Calculated properties

Compound & Space group & Functional & Result \\
\hline
trirutile CoSb₂O₆ & - & r2SCANh & conventional cell volume (Z = 2) 200.7 Å³ \\
Na₂SrSnCl₆ & R3 & hybrid DFT (HSE06) & conventional cell volume (hexagonal axes) 865.8 Å³; number of atoms in the cell 30 \\
Cs2Li4Br3Cl3 & I222 & PET-OMAD-S (machine-learned potential) & conventional cell volume (Z = 2) 640.8 Å³ \\
BaBe₃O₄ & P6̄2c & revPBE & conventional cell volume (16 atoms) 179.9 Å³ \\
hexagonal ReB2 & P63/mmc & PET-OMAD-S (machine-learned potential) & conventional cell volume 53.81 Å³; number of atoms in the cell 6 \\
BaZn₂(PO₄)₂ & R3̄ & DFT (r2SCAN) & conventional cell volume (hexagonal axes) 474.6 Å³; number of formula units Z 3; volume per atom 12.17 Å³ \\
La2Ni4AsPN2 & Amm2 & DFT (r2SCAN) & conventional cell volume 282.7 Å³; number of atoms in the cell 20 \\
4H-Au & P63/mmc & DFT-PBE & conventional cell volume (4 atoms) 72.73 Å³ \\
Li₃Mn₂In₃O₈ & P4̄m2 & r2SCAN+U & conventional cell volume 173.1 Å³; number of atoms in the cell 16; volume per atom 10.82 Å³ \\
Mn2CoAs3 & P-3m1 & DFT (r2SCAN) & conventional cell volume 193.7 Å³; number of formula units Z 2 \\
MgTaOs₂ & P4/mmm & DFT (r2SCAN) & conventional cell volume 61.83 Å³; number of formula units Z 1 \\
Au₄Be₃ & R3̄m & DFT (r2SCAN) & conventional cell volume (hexagonal axes, 21 atoms) 293.2 Å³ \\
La2NiLiSn4 & Amm2 & DFT (r2SCAN) & conventional cell volume (Z = 2) 390.0 Å³ \\
thorite (ThSiO₄) & - & MACE-MPA-0 (machine-learned potential) & conventional cell volume 330.7 Å³; number of atoms in the cell 24; volume per atom 13.78 Å³ \\
Co2Al5 & P63/mmc & r2SCAN0 & conventional cell volume (Z = 4) 371.6 Å³ \\
Rb₂CuInCl₆ & Fm3̄m & r2SCAN+rVV10 & conventional cell volume (40 atoms) 1008 Å³ \\
Hf₂Si₃C₅ & I4̄m2 & DFT-PBEsol & conventional cell volume 246.5 Å³; number of formula units Z 2; volume per atom 12.33 Å³ \\
Ti5PbSi2 & I4/mcm & DFT-PBEsol & conventional cell volume 527.0 Å³; number of atoms in the cell 32; volume per atom 16.47 Å³ \\
CdZn3S2Se2 & Cmm2 & MACE-MPA-0 (machine-learned potential) & conventional cell volume (16 atoms) 374.1 Å³ \\
ZrIrCu & Cmcm & r2SCAN+D3(BJ)-ATM & conventional cell volume (Z = 4) 194.8 Å³ \\
Sr₃Cr₂O₈ & C2 & DFT (r2SCAN) & conventional cell volume 359.7 Å³; number of formula units Z 2 \\
Ba₂Pt₁₀Ag₂Hg₅ & C2 & DFT (r2SCAN) & conventional cell volume 745.6 Å³; number of formula units Z 2; volume per atom 19.62 Å³ \\
Cs2Au2Zr2PN3 & Fmm2 & PET-OMAD-S (machine-learned potential) & conventional cell volume 1045 Å³; number of formula units Z 4 \\
Cr₂SiO₅ & C2/c & r2SCAN+U & conventional cell volume 295.7 Å³; number of formula units Z 4; volume per atom 9.240 Å³ \\